compound	space group	method	volume of the conventional unit cell (8 atoms) [Å³]
Si (silicon)	#10	DFT-PBEsol	178.5